Task: estimate the DFT (r2SCAN) result for Pd5Si (palladium silicide) [Cm].
Answer: shortest Pd–Si distance 2.33 Å

Task: estimate the hybrid DFT (HSE06) result for Yb2CdS4 (ytterbium cadmium sulfide) [Fd-3m] (on the r2SCAN structure).
Answer: theoretical energy band gap 2.1 eV
In the lab, Yb2CdS4 (Fd-3m) shows a band gap of 2.5 eV (spinel).

Task: estimate the DFT (r2SCAN) result for SrO2 (strontium oxide) [Pnma] (+1.5% biaxial strain in the (010) plane).
Answer: hole effective mass (harmonic mean over directions) 1.684 m_0, energy difference ΔE with respect to the unstrained lattice 2.678 meV atom⁻¹ and mean in-plane stress (negative in compression) 1.868 GPa

Task: estimate the rVV10 result for C3H9ISn [P21/m] (at 4.5 GPa) (remark: doubtful: the cells may differ in a second way, such as a distortion that only some of them made, so their differences needn't come from the stated change).
Answer: theoretical energy band gap 2.8 eV

Q: What does hybrid DFT (HSE06) give for half-Heusler DyAuPb (remark: 4f levels left out)?
A: The theoretical energy band gap is 0.0 eV.

Q: What does DFT (r2SCAN) give for MgZrBi intermetallic [P4/nmm]?
A: The V_zz at the Mg nucleus is -1.38 ×10²¹ V/m², the electric field gradient asymmetry η at the magnesium nucleus is 0.00, the size of the Mg NMR quadrupolar coupling C_Q is 6.63 MHz, the highest NQR transition frequency for Mg is 1.99 MHz, the V_zz at the Zr nucleus is 2.87 ×10²¹ V/m² and the electric field gradient asymmetry η at the zirconium nucleus is 0.00.

Q: What does r2SCAN+U give for Ag2FeGaO4 (silver iron gallium oxide) [P-3m1] (at 300 K)?
A: The force from third-order IFCs as % of that from second-order IFCs at classical thermal displacements is 17, the four-phonon share of heat-carrying phonon scattering in per cent is 14 and the percentage of κ_lat carried by phonon coherences is 1.

Task: estimate the HSE06 with spin–orbit coupling result for Ag2 Hg1 S2 Se2 Si1 [C2].
Answer: thermoelectric power of the undoped crystal at 900 K -495 μV K⁻¹

Task: estimate the r2SCAN+rVV10 result for Ba4 Ge1 Sb4 [P42/nmc].
Answer: shortest Ge–Sb distance 2.71 Å and shortest Ba–Ge distance 3.42 Å

Task: estimate the HSE06 with spin–orbit coupling result for the Hg0.1875Mg0.8125S0.9375Se0.0625/MgS heterojunction, strained to GaAs (001).
Answer: conduction band lineup (MgS measured from Hg0.1875Mg0.8125S0.9375Se0.0625) 0.860 eV, valence band lineup (Hg0.1875Mg0.8125S0.9375Se0.0625 measured from MgS) 0.609 eV, theoretical band gap of Hg0.1875Mg0.8125S0.9375Se0.0625 3.065 eV and theoretical band gap of MgS 4.534 eV

Task: estimate the r2SCAN with HSE06 band edges result for P at the Si position in pectolite (NaCa2Si3O8(OH)) (site 2i at 0.36 0.76 0.55, in the growth that favours it most).
Answer: formation energy in the +1 charge state with the Fermi level at the valence band maximum -2.31 eV and formation energy in the -1 charge state with the Fermi level at the valence band maximum 8.51 eV

Task: estimate the DFT (r2SCAN) result for LaAuGe (lanthanum gold germanide) [P63mc].
Answer: La 5d PDOS at E_F (states/eV/La atom) 0.35, La 4f PDOS at E_F (states/eV/La atom) 0.029, Au 5d PDOS at E_F (states/eV/Au atom) 0.021, Ge 4s PDOS at E_F (states/eV/Ge atom) 0.005 and Ge 4p PDOS at E_F (states/eV/Ge atom) 0.087